Computed values

Crystal & Space group & Functional & Result \\
\hline
InAl3P2As2 & R3m & r²SCAN & unit cell volume (hexagonal axes) 550.1 Å³; number of formula units Z 3 \\
ZnB6N6 & Cm & r²SCAN & unit cell volume 1767 Å³; number of formula units Z 12; volume per atom 11.33 Å³ \\
InAlP2 & P3m1 & GFN1-xTB (tight binding) & cell volume (4 atoms) 95.24 Å³ \\
Zr6RuGa2 & P-62m & GGA-PBEsol & conventional cell volume 176.6 Å³; number of atoms in the cell 9 \\